At the r2SCAN level, La$_8$Ir$_4$Ag in C2/m shows an energy above hull of 25 meV/atom, a cohesive energy of 5.47 eV/atom, a states at Fermi level of 0.73 per eV per atom, an unenhanced Sommerfeld coefficient of 22.4 mJ/(mol K²), a density of 8.15 g/cm³ and a formation energy with spin-orbit coupling of -0.620 eV/atom. At the r²SCAN+rVV10 level, Sm$_2$TmIn$_3$Te$_6$ in C2/m (remark: 4f levels left out) shows an energy above hull of 30 meV/atom, a states at Fermi level of 0.019 per eV per atom, an unenhanced Sommerfeld coefficient of 0.6 mJ/(mol K²), a density of 6.51 g/cm³ and a formation energy with spin-orbit coupling of -1.122 eV/atom. According to PBEsol+DMFT, ZrMoN in P31m has an electronic heat capacity coefficient γ of 2.778 mJ/(mol K²). According to r²SCAN+rVV10, Ba$_3$AsAt$_2$ in C2/m has an energy above hull of 0.0 meV/atom, a states at Fermi level of 0.48 per eV per atom, an unenhanced Sommerfeld coefficient of 6.78 mJ/(mol K²), a density of 5.86 g/cm³ and a formation energy with spin-orbit coupling of -1.495 eV/atom.